Calculated properties

* Mn2CoGe in P4/mmm, no. 123: rVV10 volume of the conventional unit cell (4 atoms) 48.93 Å³
* YZrZnCd in I4/mmm, no. 139: PBEsol volume of the conventional unit cell 341.6 Å³, number of formula units Z 4
* cadmium oxide in I4/m, no. 87: vdW-DF2 volume of the conventional unit cell (16 atoms) 331.1 Å³
* Ag4S3O3 in P1, no. 1: r²SCAN volume of the conventional unit cell 167.8 Å³, number of atoms in the cell 10
* MnP-type palladium monogermanide in Pnma, no. 62: PBEsol volume of the conventional unit cell 126.7 Å³, number of formula units Z 4, volume per atom 15.83 Å³
* In2AlNAs2 in P-3m1: r²SCAN volume of the conventional unit cell 106.8 Å³, number of atoms in the cell 6
* LiIrPb in Pnma, no. 62: r²SCAN volume of the conventional unit cell (Z = 4) 226.3 Å³
* La3Zn2Sn2 in Immm: AM05 volume of the conventional unit cell 385.3 Å³, number of formula units Z 2
* Ba2SrSO6 in Fm-3m, no. 225: PET-MAD-S 1.6 (machine-learned potential) volume of the conventional unit cell 544.8 Å³, number of atoms in the cell 40, volume per atom 13.62 Å³
* TeI2Br in C2/m: optB86b-vdW volume of the conventional unit cell 673.3 Å³, number of formula units Z 4
* Rb3Nb2AsSe11 in Cc, no. 9: LDA volume of the conventional unit cell 1824 Å³, number of formula units Z 4, volume per atom 26.82 Å³
* NdPO4 in C222: PBEsol volume of the conventional unit cell 862.8 Å³, number of atoms in the cell 60
* C5H5FBrN in P21/m, no. 11: rVV10 volume of the conventional unit cell (Z = 2) 313.6 Å³
* CaLaGaSn in Amm2, no. 38: PET-MAD-S 1.6 (machine-learned potential) volume of the conventional unit cell 234.4 Å³, number of atoms in the cell 8
* MgCl6 in P-1, no. 2: r²SCAN volume of the conventional unit cell 180.1 Å³, number of formula units Z 1
* TaIrRhCo in P-1: PBEsol volume of the conventional unit cell 54.29 Å³, number of formula units Z 1, volume per atom 13.57 Å³